YSb(100) [Fm-3m]/Sn(100) [I41/amd] interface; r²SCAN+rVV10; work of separation: 0.75 J/m²; shortest distance across: 3.08 Å; contact potential: 0.00 eV
V2C(111) [Pbcn]/AuSn4(010) [Ccce] interface; r²SCAN+rVV10; work of separation: 2.68 J/m²; shortest distance across: 2.34 Å; contact potential: -0.610 eV
P4/mmm FePt(001) on I4/mmm Pt2Si(112); r²SCAN+rVV10; work of separation: 3.96 J/m²; shortest distance across: 2.27 Å; contact potential: -0.797 eV
WS2(0001) [P63/mmc]/La2Si2O7(011) [P21/c] interface; r²SCAN+rVV10; work of separation: 0.341 J/m²; shortest distance across: 3.15 Å; interface dipole: 0.549 eV